First-principles data

MgNiN (P4/mmm, tetragonal)
functional: PET-OMat-S (machine-learned potential)
volume of the conventional unit cell: 35.22 Å³
number of atoms in the cell: 3

tetragonal SrC2 (I4/mmm)
functional: DFT (PBE)
cell volume (6 atoms): 116.0 Å³
volume per atom: 19.33 Å³

Hf4TiC5 (R-3m)
functional: r2SCAN meta-GGA
unit-cell volume (hexagonal axes, 30 atoms): 361.2 Å³

RuFeP$_{6}$O$_{18}$ (P$\bar{1}$, triclinic)
functional: PBE+U
unit cell volume: 386.6 Å³
number of formula units Z: 1
volume per atom: 14.87 Å³

D1a WNi$_{4}$
functional: rMS-RPBEl
cell volume V: 113.9 Å³
number of formula units Z: 2

Ba$_{4}$ZnGaN$_{4}$ (C2/m, monoclinic)
functional: optB86b-vdW
unit-cell volume: 441.2 Å³
number of atoms in the cell: 20
volume per atom: 22.06 Å³

WTa$_{2}$Al$_{9}$ (Fmmm, orthorhombic)
functional: PET-OMat-S (machine-learned potential)
unit cell volume (Z = 4): 753.8 Å³

RbCuO (Pnma, orthorhombic)
functional: HSE06 hybrid DFT
unit cell volume: 282.7 Å³
number of formula units Z: 4